Computed values

## monoclinic ScAl3N4 (010) [wurtzite (11-20)]/cubic GaAs (110) heterojunction
r2SCAN+rVV10 with HSE06 band edges results
hole barrier from ScAl3N4 into GaAs: -2.18 eV
electron barrier from GaAs into ScAl3N4: 1.55 eV

## tetragonal AgAlSe2 (110)/cubic AlAs (110) heterojunction
hybrid DFT (HSE06) results
remark: this method missed its lab check
hole barrier from AgAlSe2 into AlAs: -0.52 eV
electron barrier from AlAs into AgAlSe2: -0.19 eV

## cubic InSb (110)/cubic SrTe (100) heterojunction, coincidence cell 2
r2SCAN+rVV10 with HSE06 band edges results
hole barrier from InSb into SrTe: 0.398 eV
electron barrier from SrTe into InSb: -1.71 eV

## F-43m BeTe(100) on F-43m AlAs(100), fit 2
r2SCAN+rVV10 with HSE06 band edges results
hole barrier from BeTe into AlAs: 0.67 eV

## P4/mmm K2PtCl4(111) on I41/amd ThSiO4(110)
r2SCAN+rVV10 with HSE06 band edges results
hole barrier from K2PtCl4 into ThSiO4: 1.78 eV
electron barrier from ThSiO4 into K2PtCl4: -1.95 eV

## tetragonal CdZnTe2 (100) [zincblende (110)]/cubic InAs (110) heterojunction
hybrid DFT (HSE06) results
remark: not checked against measurements
hole barrier from CdZnTe2 into InAs: -0.06 eV
electron barrier from InAs into CdZnTe2: 1.19 eV

## monoclinic YNbO4 (010)/monoclinic YTaO4 (010) heterojunction
r2SCAN+rVV10 with HSE06 band edges results
hole barrier from YNbO4 into YTaO4: -0.0184 eV
electron barrier from YTaO4 into YNbO4: -0.467 eV

## monoclinic Ba2ZnO3 (001)/orthorhombic SiSe2 (110) heterojunction
r2SCAN+rVV10 with HSE06 band edges results
hole barrier from Ba2ZnO3 into SiSe2: 0.98 eV
electron barrier from SiSe2 into Ba2ZnO3: 2.79 eV

## Pnma MoO3(100) on P-4m2 InGaP2(100) [zincblende (110)]
r2SCAN+rVV10 with HSE06 band edges results
hole barrier from MoO3 into InGaP2: -2.95 eV
electron barrier from InGaP2 into MoO3: -1.53 eV

## GaSe (0001) (P63/mmc)/trigonal HfS2 (0001) heterojunction
r2SCAN+rVV10 with HSE06 band edges results
hole barrier from GaSe into HfS2: 1.42 eV
electron barrier from HfS2 into GaSe: 1.37 eV

## cubic ZnS (100)/hexagonal ZnO (11-20) heterojunction
r2SCAN+rVV10 with HSE06 band edges results
hole barrier from ZnS into ZnO: 0.396 eV
electron barrier from ZnO into ZnS: 1.28 eV
experiment: the interface of ZnS with ZnO: valence band offset 1.7 eV (ZnS's edge is the higher, film, 298 K, UPS), conduction band offset 2.15 eV (ZnS's edge is the higher, film, 298 K, derived from measured valence offset and bandgap difference, UPS plus bandgaps)

## rhombohedral Bi2Te3 (0001)/cubic CeO2 (111) heterojunction
r2SCAN+rVV10 with HSE06 band edges results
hole barrier from Bi2Te3 into CeO2: 1.71 eV
electron barrier from CeO2 into Bi2Te3: -1.51 eV

## R-3m NaTmS2(0001) on Fm-3m CeO2(111)
r2SCAN+rVV10 with HSE06 band edges results
remark: 4f levels left out
hole barrier from NaTmS2 into CeO2: 2.28 eV
electron barrier from CeO2 into NaTmS2: 1.97 eV

## I-42d CdSnP2(110) on F-43m ZnSe(110)
r2SCAN+rVV10 with dielectric-dependent hybrid r2SCAN band edges results
remark: not checked against measurements
hole barrier from CdSnP2 into ZnSe: 0.78 eV
electron barrier from ZnSe into CdSnP2: -0.68 eV

## F-43m ZnS(110) on P42/mnm ZnF2(110)
r2SCAN+rVV10 with HSE06 band edges results
hole barrier from ZnS into ZnF2: 3.09 eV
electron barrier from ZnF2 into ZnS: 0.340 eV

## Fm-3m Ar(111) on Cmcm CaPtO3(010), fit 2
r2SCAN+rVV10 with HSE06 band edges results
hole barrier from Ar into CaPtO3: -8.51 eV
electron barrier from CaPtO3 into Ar: -1.21 eV

## rock-salt NaI (100)/cubic In2O3 (100) heterojunction
r2SCAN+rVV10 with HSE06 band edges results
hole barrier from NaI into In2O3: 1.49 eV
electron barrier from In2O3 into NaI: 3.35 eV

## half-Heusler NbFeSb (110)/cubic BaSnO3 (110) heterojunction
r2SCAN+rVV10 with HSE06 band edges results
hole barrier from NbFeSb into BaSnO3: 2.58 eV
electron barrier from BaSnO3 into NbFeSb: 1.25 eV

## trigonal Sm2O2S (0001)/X1-La2SiO5 (100) heterojunction
r2SCAN+rVV10 with HSE06 band edges results
remark: 4f levels left out
hole barrier from Sm2O2S into La2SiO5: 1.36 eV
electron barrier from La2SiO5 into Sm2O2S: -0.95 eV

## rhombohedral Ga2O3 (01-12)/pyroxene-type BiGaO3 (001) heterojunction
r2SCAN+rVV10 with HSE06 band edges results
hole barrier from Ga2O3 into BiGaO3: -2.62 eV
electron barrier from BiGaO3 into Ga2O3: -0.922 eV

## tetragonal ZnGeAs2 (110)/tetragonal ZnSnP2 (110) heterojunction
r2SCAN+rVV10 with dielectric-dependent hybrid r2SCAN band edges results
remark: not checked against measurements
hole barrier from ZnGeAs2 into ZnSnP2: 0.43 eV
electron barrier from ZnSnP2 into ZnGeAs2: -0.38 eV

## cubic ScF3 (110)/rhombohedral LaSb5O12 (10-14) heterojunction
r2SCAN+rVV10 with HSE06 band edges results
hole barrier from ScF3 into LaSb5O12: -2.85 eV
electron barrier from LaSb5O12 into ScF3: 1.24 eV

## rhombohedral Al6Ge5 (10-11)/tetragonal MgSiAs2 (100) heterojunction
r2SCAN+rVV10 with HSE06 band edges results
hole barrier from Al6Ge5 into MgSiAs2: 0.70 eV
electron barrier from MgSiAs2 into Al6Ge5: -0.25 eV

## monoclinic Ta2O5 (100)/hexagonal Na3Sb (10-10) heterojunction
r2SCAN+rVV10 with HSE06 band edges results
hole barrier from Ta2O5 into Na3Sb: -4.11 eV
electron barrier from Na3Sb into Ta2O5: -0.31 eV